Simulation summary

In₆TeO₁₂ (R-3) by HSE -> formation energy from the elements -1.51 eV atom⁻¹
LaIrSe₃ (Pnma) by r2SCAN+rVV10 -> formation energy from the elements -1.34 eV atom⁻¹
Ag₂Mn₃(P₂O₇)₂ (P-1) by r2SCAN+U -> formation energy from the elements -2.19 eV atom⁻¹
Ti6ZnTe2 (P-62m) by AM05 -> formation energy from the elements -0.41 eV atom⁻¹
Pb3TiO5 (P21) by HSEsol -> formation energy from the elements -1.80 eV atom⁻¹
InAl7Sb8 (F-43m) by r2SCAN+rVV10 -> formation energy from the elements -0.23 eV atom⁻¹
BaAgSi (Immm) by r²SCAN -> formation energy from the elements -0.38 eV atom⁻¹
Y₁₆C₇PS₈ (P-1) by HSE -> formation energy from the elements -1.54 eV atom⁻¹